Task: estimate the r²SCAN + spin-orbit coupling result for CuCdAlTe3 (Cm, monoclinic) (remark: The undoped crystal's own electrons and holes change the coefficient by 10 μV/K or more up to 10¹⁸ per cm³ at 900 K, and the second set's often at heavier doping and lower temperature too. Those values hang on the gap, and on giving electrons and holes the same relaxation time. r2SCAN usually makes a gap too narrow. HSE06 gives these bands a gap of 1.36 eV).
Answer: intrinsic thermopower at 600 K -382 uV/K and intrinsic thermopower at 900 K -258 uV/K

Q: What does r2SCAN give for MgNiRh4In2 (P4/mmm, tetragonal)?
A: The EFG Vzz (Mg) is -0.08 ×10²¹ V/m², the (Vxx − Vyy)/Vzz at the Mg site is 0.00, the magnitude of CQ(Mg) is 0.386 MHz, the highest nuclear quadrupole resonance frequency of magnesium is 0.116 MHz, the EFG Vzz (Ni) is 2.06 ×10²¹ V/m² and the (Vxx − Vyy)/Vzz at the Ni site is 0.00.

Task: estimate the r2SCAN result for Sc2ZrTiP4 (P2/m, monoclinic).
Answer: g(EF) 0.47 per eV per atom

Task: estimate the HSE06 result for a magnesium-for-copper substitution in CuInHfS4 (Imma, orthorhombic) (remark: further charges may be stable).
Answer: (+1/0) defect level above the top of the valence band 1.29 eV and (+1/0) defect level below the bottom of the conduction band 0.01 eV

Q: What does r²SCAN+U shifted to the HSE06 gap give for Ti15VO24 (P1, triclinic)?
A: The n∞ is 2.57, the high-frequency dielectric constant ε∞ is 6.61, the refractive index n (λ = 589 nm) is 3.20, the double refraction at long wavelengths is 0.137, the optical anisotropy Δn (589 nm) is 0.601 and the photon energy at which the direct absorption coefficient reaches 1 μm⁻¹ is 1.70 eV.

Q: What does r²SCAN+rVV10 give for KBiZnSe3 (P2_1/m, monoclinic)?
A: The calculated minimum direct energy gap is 2.26 eV and the calculated electronic band gap Eg with SOC included is 1.33 eV.

Task: estimate the r²SCAN+U result for Mn2NbV3(PO4)6 (P1).
Answer: elastic constant C11 191 GPa, elastic constant C12 107 GPa, elastic constant C13 101 GPa, elastic constant C22 208 GPa, elastic constant C23 101 GPa and elastic constant C33 216 GPa

Task: estimate the r2SCAN result for Zr6MnRu3Al2O2 (011) (Imm2, orthorhombic).
Answer: surface formation energy 1.99 J m⁻²

Q: What does r²SCAN+rVV10 give for Ca2Sb (I4/mmm, tetragonal)?
A: The EFG Vzz (Sb) is -3.53 ×10²¹ V/m², the (Vxx − Vyy)/Vzz at the Sb site is 0.00, the magnitude of CQ(Sb) is 46.3 MHz and the highest nuclear quadrupole resonance frequency of antimony is 13.9 MHz.

Q: What does HSE06 give for RbInTe2 (I4/mcm, tetragonal)?
A: The calculated minimum direct energy gap is 2.19 eV.

Task: estimate the r²SCAN with HSE06 band edges result for a cadmium-on-zinc antisite defect in ordered Cd0.5Zn0.5S (Pmc2_1, orthorhombic) (in the growth that favours it most).
Answer: ΔEf(q = 0) with the Fermi energy at the VBM 0.06 eV

Task: estimate the PBEsol result for K5AgO2Po (P4/mmm, tetragonal).
Answer: electron effective mass m* 0.44 m₀